First-principles data

We ran Boltzmann equation in r²SCAN+U on Cu2O5Y2 (space group Pnma, #62) and found that its wave-like tunneling fraction of the lattice thermal conductivity at 300 K from the Boltzmann transport equation with r2SCAN+U is 7.00 % and its mean fractional linewidth ⟨Γ/ω⟩ at T = 300 K from the r2SCAN+U phonon Boltzmann equation is 2.40 %.